DFT results

MnCrTi3(PO4)6 (P1, No. 1) | r2SCAN+U | d ln M/d ln V 0.37 | bulk modulus of elasticity 111 GPa
melt-quenched amorphous Si64C20H8N8 (2.433 g/cm3) | r2SCAN+rVV10 (remark: a learned potential made the glass) | minimum thermal conductivity at 300 K (Cahill-Pohl model) 1.3 W/(m K) | high-temperature minimum thermal conductivity (Cahill model) 1.7 W/(m K) | longitudinal acoustic velocity 8.27 km s⁻¹ | transverse sound speed cT 4.99 km s⁻¹
ordered Ge0.5Sn0.5O2 (P2_1/c, No. 14) | rigid-ion Morse (force field) | mean atomic volume 10.6 Å^3/atom
Ca2La2Rh (P4/mmm, No. 123) | r2SCAN | Re εr at 633 nm wavelength -6.4 | ε2 at 633 nm 15